Simulation summary

CdSb in Pbca, orthorhombic | r²SCAN | K0: 46 GPa